cadmium aluminum selenide (CdAl₂Se₄) [#227]
functional: a search for surface states (r2SCAN+rVV10)
remark: may differ on a face or cut of like energy
calculated reach of empty surface states into the gap: 0.00 eV
calculated reach of filled surface states into the gap: 0.84 eV
calculated part of the gap that surface states fill: 0.84 eV